Calculated properties

| Crystal | Space group | System | Theory | Result |
|---|---|---|---|---|
| Ga3Al3NAs5 | Pm | neutral missing gallium atom (site 3 of 3), supercell of 24 atoms | r2SCAN+D3(BJ) | density of states within about 0.4 eV of the Fermi energy 0.306 states/eV per atom |
| ZrTiV4Mo6 | C2/m | - | HSE06 | density of states within about 0.4 eV of the Fermi energy 0.812 states/eV per atom |
| Y2CrTeO8 | Cmmm | - | SOGGA11 | density of states within about 0.4 eV of the Fermi energy 0.230 states/eV per atom; DOS spin polarization near EF 99.42 %; max. atomic spin moment ms 1.998 Bohr magnetons |
| TaW3Se8 | P-6m2 | +2% uniaxial strain along [11-20], other dimensions held | LDA | density of states within about 0.4 eV of the Fermi energy 0.201 states/eV per atom |
| Ti2IrSi2 | C2/m | ruthenium dopant on an iridium site, 1 out of 6 | r2SCAN+rVV10 | density of states within about 0.4 eV of the Fermi energy 0.589 states/eV per atom |
| La3FeGa3Ge2 | P31m | - | BEEF-vdW | density of states within about 0.4 eV of the Fermi energy 0.558 states/eV per atom |
| Au2Cu2Sn | P4/mbm | - | optB88-vdW | density of states within about 0.4 eV of the Fermi energy 0.270 states/eV per atom |
| Ni6ZnAl8 | R-3 | - | r2SCAN | density of states within about 0.4 eV of the Fermi energy 0.302 states/eV per atom |
| La5IrGa2 | Pbam | - | PBEsol | density of states within about 0.4 eV of the Fermi energy 1.079 states/eV per atom; GH 18.03 GPa; isotropic Young's modulus in the Voigt–Reuss–Hill (VRH) scheme 48.23 GPa; Poisson's ratio (Hill) 0.338; longitudinal wave velocity of the polycrystalline aggregate 3.122 km s⁻¹; transverse elastic wave velocity in the polycrystal 1.546 km s⁻¹ |
| TiMoN2 | P-3m1 | - | r2SCAN | density of states within about 0.4 eV of the Fermi energy 0.395 states/eV per atom |
| MgCdScN | P2/m | 3/3 superlattice | PBEsol | density of states within about 0.4 eV of the Fermi energy 0.721 states/eV per atom |
| VW2B2 | P4/mbm | tin dopant on a vanadium site, 1 out of 6 | LDA | density of states within about 0.4 eV of the Fermi energy 0.444 states/eV per atom |